## SnAs2 [Pa-3]
r²SCAN+rVV10 results
wavelength of the dip in reflectivity: 510 nm
reflectivity at the dip wavelength: 48 %

## NbZnAl [Imma, no. 74]
r²SCAN results
wavelength of the dip in reflectivity: 470 nm
reflectivity at the dip wavelength: 50 %